DFT results

1. tetragonal Ti5TaSn2 in P-4m2: r2SCAN meta-GGA total spin moment (SOC included) 4.66 μB per formula unit
2. monoclinic K2AgU3S8 in Cm: r²SCAN+rVV10 total spin moment (SOC included) 4.67 μB per formula unit
3. Zr5Zn2Bi in I4/mcm: r2SCAN meta-GGA total spin moment (SOC included) 4.49 μB per formula unit
4. monoclinic Cs2TlPu3O12 in C2/m: r2SCAN meta-GGA total spin moment (SOC included) 4.63 μB per formula unit
5. tetragonal Sc5Te in P4/mmm: r2SCAN meta-GGA total spin moment (SOC included) 0.54 μB per formula unit
6. monoclinic Sr8PtIn2 in C2/m: r2SCAN meta-GGA total spin moment (SOC included) 0.50 μB per formula unit
7. rhombohedral Cs2ScW3O12 in R-3m: r2SCAN meta-GGA total spin moment (SOC included) 1.00 μB per formula unit
8. tetragonal Hf2Fe5SiB2 in P4/mbm: r2SCAN meta-GGA total spin moment (SOC included) 2.48 μB per formula unit
9. monoclinic K2BiF8 in C2/m: r2SCAN meta-GGA total spin moment (SOC included) 1.00 μB per formula unit
10. triclinic Pd7AgAu4 in P-1: r2SCAN meta-GGA total spin moment (SOC included) 0.00 μB per formula unit
11. tetragonal Ag2AlSnSe4 in I-4: r²SCAN+rVV10 total spin moment (SOC included) 0.79 μB per formula unit